Simulation summary

DFT-r2SCAN run on La₂Cu₃ZnAl₄ in P-4m2, #115 finished: L* value = 76, CIELAB a* (+ red, − green) = -1, b* = -2, chroma in the CIE L*a*b* colour space = 3
r2SCAN with HSE06 band edges run on Si₂(CN₂)N₂ in Aea2, #41, Ge substitutional on C (Ge_C) (remark: further charges may be stable) finished: (+1/0) charge transition level above the VBM = 0.81 eV, (+1/0) charge transition level below the CBM = 4.97 eV, (0/-1) charge transition level above the VBM = 2.79 eV, (0/-1) charge transition level below the CBM = 2.98 eV, (-1/-2) charge transition level above the VBM = 4.12 eV, (-1/-2) charge transition level below the CBM = 1.65 eV
DFT-PBEsol run on Sr₂Au in Fm-3m, #225 finished: formation energy from the elements = -0.47 eV per atom
r2SCAN+rVV10 run on AlPoBr in P2₁/c, #14 finished: average on-site harmonic force constant for aluminum = 142 N/m, average on-site harmonic force constant for polonium = 110 N/m, average on-site harmonic force constant for bromine = 69 N/m